Crystal & Symmetry & System & Theory & Result \\
\hline
In4Al3As2Bi5 & R3m & on the lattice of In4Al3As2Sb5 & PET-OMat-S (machine-learned potential) & lowest Γ-point phonon frequency excluding acoustic modes (imaginary reported as negative) 13.32 cm⁻¹ \\
Cl$_2$Cs$_4$O & I4/mmm & - & N12 & lowest Γ-point phonon frequency excluding acoustic modes (imaginary reported as negative) -61.56 cm⁻¹ \\
FePbRuZr & F-43m & - & vdW-DF-C09 & lowest Γ-point phonon frequency excluding acoustic modes (imaginary reported as negative) 168.9 cm⁻¹ \\
HgLuOS & Cmme & - & DFT-r2SCAN & lowest Γ-point phonon frequency excluding acoustic modes (imaginary reported as negative) -176.5 cm⁻¹ \\
ordered Si$_{0.5}$Ge$_{0.25}$Sn$_{0.25}$ & Pmm2 & - & DFT-r2SCAN & lowest Γ-point phonon frequency excluding acoustic modes (imaginary reported as negative) 85.43 cm⁻¹ \\
orthorhombic MgSiN2 & Pna21 & - & r2SCAN+D3(BJ) & lowest Γ-point phonon frequency excluding acoustic modes (imaginary reported as negative) 223.4 cm⁻¹; average ε$_∞$ 4.061; long-wavelength refractive index n$_∞$ averaged over polarisation directions 2.015 \\
Bi$_2$Li$_3$Tb & P-3m1 & - & DFT-PBEsol & lowest Γ-point phonon frequency excluding acoustic modes (imaginary reported as negative) 66.80 cm⁻¹ \\
CS2 & Cmce & - & HSE06+D3 & lowest Γ-point phonon frequency excluding acoustic modes (imaginary reported as negative) 26.50 cm⁻¹ \\
damiaoite (In$_2$Pt) & - & ε$_{biax}$ = -1.2% in the (111) plane & DFT-PBEsol & lowest Γ-point phonon frequency excluding acoustic modes (imaginary reported as negative) 138.1 cm⁻¹ \\
GaBrI2 & P-1 & at 8 GPa & rVV10 & lowest Γ-point phonon frequency excluding acoustic modes (imaginary reported as negative) 44.25 cm⁻¹ \\
CFe$_2$RuZn & P4/mmm & - & DFT-PBEsol & lowest Γ-point phonon frequency excluding acoustic modes (imaginary reported as negative) 116.2 cm⁻¹ \\
ordered Mg$_{0.5}$Zn$_{0.5}$KF$_3$ & Fm-3m & in the unit cell of MgZnTl$_2$F$_6$ & DFT-r2SCAN & lowest Γ-point phonon frequency excluding acoustic modes (imaginary reported as negative) 84.66 cm⁻¹; average ε$_∞$ 2.099; long-wavelength refractive index n$_∞$ averaged over polarisation directions 1.449; linear birefringence (e-ray index minus o-ray index) 0.000 \\